First-principles data

* LaAmI₆ in P3̄, no. 147, 2:2 superlattice: v2-sregTM net magnetic moment 0.8 μB/atom
* FeAlO₃ in R3̄, no. 148, (112̄3) face: r²SCAN+U surface energy 1.6 J/m2